Calculated properties

At the LAK level, TaSiGe in P3212, no. 153 shows a unit cell volume of 140.0 Å³ and a number of atoms in the cell of 9. At the PET-OMat-S (machine-learned potential) level, LaScAlN3 in I4mm, no. 107 shows a unit cell volume of 160.8 Å³, a number of atoms in the cell of 12 and a volume per atom of 13.40 Å³. According to r2SCAN0, CdAl4O7 in C2/c, no. 15 has a unit cell volume of 574.1 Å³ and a number of formula units Z of 4. According to PBEsol, NaBiTe2 in P4/mmm has a unit cell volume (4 atoms) of 123.7 Å³. According to PET-OMAD-S (machine-learned potential), LuZnAl in Imma, no. 74 has a unit cell volume of 215.8 Å³ and a number of atoms in the cell of 12. At the SevenNet-0 (machine-learned potential) level, WSnGe2O8 in P2/m, no. 10 shows a unit cell volume of 133.3 Å³, a number of formula units Z of 1 and a volume per atom of 11.11 Å³. At the PET-OMat-S (machine-learned potential) level, PtHg3Se3Te in P4/mmm shows a unit cell volume of 189.7 Å³, a number of formula units Z of 1 and a volume per atom of 23.72 Å³. At the PBEsol level, fluorite-type tin dioxide shows a unit cell volume of 131.4 Å³ and a number of formula units Z of 4. According to r2SCAN+D3(BJ), VSn2S3Se3 in R3, no. 146 has a unit cell volume (hexagonal axes) of 622.7 Å³ and a number of formula units Z of 3. According to PBEsol, NbNiGa in F-43m, no. 216 has a unit cell volume (12 atoms) of 183.3 Å³. At the PBEsol level, Hf3TiO8 in I-42m shows a unit cell volume (24 atoms) of 255.8 Å³. At the HSE06 level, Cu2Mn3O8 in C2/m shows a unit cell volume (26 atoms) of 261.0 Å³. According to r2SCAN, Sr7Os4O19 in C2/m, no. 12 has a unit cell volume of 780.0 Å³ and a number of atoms in the cell of 60. At the r2SCAN+SOC level, LuPd2Au in C2/m, no. 12 shows a unit cell volume (Z = 2) of 136.8 Å³. At the r2SCAN+U level, Rb2VF6 in C2/m shows a unit cell volume of 284.0 Å³ and a number of atoms in the cell of 18. According to PBEsol, MgLu2SiO6 in R-3, no. 148 has a unit cell volume (hexagonal axes) of 302.9 Å³ and a number of atoms in the cell of 30. According to SevenNet-0 (machine-learned potential), Hf3TiN3 in R3m, no. 160 has a unit cell volume (hexagonal axes, Z = 3) of 266.5 Å³ and a volume per atom of 12.69 Å³. According to HSE06, Nb7Au in P4/mmm, no. 123 has a unit cell volume (Z = 1) of 141.8 Å³. At the r2SCAN level, HoAg2Ga in F-43m shows a unit cell volume (16 atoms) of 308.5 Å³. At the PBE+D3(BJ) level, Hg2PI in R3m shows a unit cell volume (hexagonal axes) of 381.1 Å³ and a number of atoms in the cell of 12. According to PET-MAD-S 1.6 (machine-learned potential), Ti4AgAl5 in P4/mmm, no. 123 has a unit cell volume of 161.1 Å³, a number of atoms in the cell of 10 and a volume per atom of 16.11 Å³. According to r2SCAN+rVV10, Cu3AsTe4 in I-42m has a unit cell volume (16 atoms) of 417.1 Å³. At the r2SCAN+rVV10 level, Y6AuTe5 in C2/m, no. 12 shows a unit cell volume (Z = 2) of 692.6 Å³. According to revTPSS, ZrPtGe2 in Pmc21, no. 26 has a unit cell volume (8 atoms) of 138.0 Å³ and a volume per atom of 17.25 Å³. At the SCAN level, half-Heusler LaPtBi in F-43m shows a unit cell volume (12 atoms) of 326.7 Å³. At the r2SCAN level, NaAgBa2O4 in P4/mmm, no. 123 shows a unit cell volume (8 atoms) of 133.9 Å³. At the LDA level, Na2NiH4 in I4/mmm shows a unit cell volume (Z = 2) of 127.0 Å³. According to PET-MAD-S 1.6 (machine-learned potential), AuBe in Pm-3m has a unit cell volume of 26.07 Å³ and a number of atoms in the cell of 2. At the PET-OMAD-S (machine-learned potential) level, AuIn2 in R3m, no. 160 shows a unit cell volume (hexagonal axes) of 203.8 Å³ and a number of formula units Z of 3. At the PBEsol level, η-manganese(II) nitride in I4/mmm, no. 139 shows a unit cell volume (10 atoms) of 91.64 Å³. According to PBEsol, YSc3InN5 in I4mm, no. 107 has a unit cell volume (Z = 2) of 242.9 Å³ and a volume per atom of 12.15 Å³. At the PBEsol level, Ba2CuAuO4 in P4/mmm, no. 123 shows a unit cell volume of 131.8 Å³ and a number of formula units Z of 1.